hexagonal LaAu$_{2}$Ge (P6$_{3}$/mmc, No. 194)
functional: r²SCAN
5d-projected electron count per La site in the occupied bands: 2.1
occupied La 5d band centre relative to E$_{F}$: -2.78 eV
4f-projected electron count per La site in the occupied bands: 0.2
occupied La 4f band centre relative to E$_{F}$: -2.45 eV
5d-projected electron count per Au site in the occupied bands: 9.6
occupied Au 5d band centre relative to E$_{F}$: -4.67 eV

Ba3Sb2S7 (C2/c), at 600 K
functional: r2SCAN+rVV10
a-axis lattice thermal conductivity: 0.63 W/m·K
κ$_{L}$ along b: 0.63 W/m·K
LTC along the c-axis: 0.65 W/m·K

tetragonal Y$_{2}$Co$_{2}$In (P4/mbm, No. 127)
functional: PBEsol+DMFT
max. long-lived d moment (PM state): 0.326 μ_B
instantaneous d-shell moment (maximum over sites): 1.450 μ_B
effective mass enhancement: 1.500

tetragonal Cu$_{2}$BeSiS$_{4}$ (I$\bar{4}$2m, No. 121), Cr dopant on a Cu site (Cr$_{Cu}$)
functional: r2SCAN with HSE06 band edges
remark: further charges may be stable
no-phonon line energy for electron trapping by the defect in charge state +1: 1.73 eV
relaxation energy E$_{rel}$ (electron capture, initial charge +1): 0.19 eV
mean phonon energy of the q → q − 1 electron-capture transition with q = +1: 52 meV
Huang–Rhys factor (lower bound) for electron capture in the +1 charge state: 3.7
classical electron capture barrier for charge state +1: 3.12 eV
emission maximum assuming radiative electron capture by a center of charge +1: 1.54 eV

rhombohedral Ce$_{2}$OsSi (R3m, No. 160)
functional: r²SCAN
G: 58 GPa
Young's modulus E: 146 GPa

monoclinic Cd$_{3}$Zn$_{3}$S$_{4}$Se$_{2}$ (C2/m, No. 12)
functional: MACE-MPA-0+D3(BJ) (machine-learned potential)
formation energy from the elements: -0.57 eV/atom

Ag$_{3}$Y/a-SiO$_{2}$ interface
functional: r2SCAN with HSE06 band edges
remark: a learned potential made the glass; doubtful
p-type barrier height: 5.648 eV

Ag6Au2Se3S (C2)
functional: HSE06
calculated min. direct gap: 0.91 eV
calculated E$_{gap}$ with SO coupling: 0.92 eV
calculated minimum direct band gap with spin-orbit coupling: 0.92 eV